{"compound": "rhombohedral Hf2TiSe6", "space_group": "#148", "system": "ε_biax = +1.5% in the (0001) plane", "method": "HSE06+D3(BJ)", "theoretical minimum direct energy gap [eV]": 1.166, "E_strain [meV atom⁻¹]": 4.835, "avg. in-plane stress (+ = tension) [GPa]": 2.228}
{"compound": "K2UF6", "space_group": "P-62m", "system": "at 300 K", "method": "r²SCAN+U", "Λ_median of heat-carrying phonons [nm]": 8.7, "median vg (heat carriers) [km/s]": 2.3, "thermal-conductivity-weighted median phonon lifetime [ps]": 3.6}